{"formula": "AlC2Ti4Zn", "sg": "P-6m2", "xc": "DFT (r2SCAN)", "states at the Fermi level [per eV per atom]": 0.50}
{"formula": "TiTe5", "sg": "Cmcm", "xc": "r2SCAN+rVV10", "volume [Å³ per atom]": 32}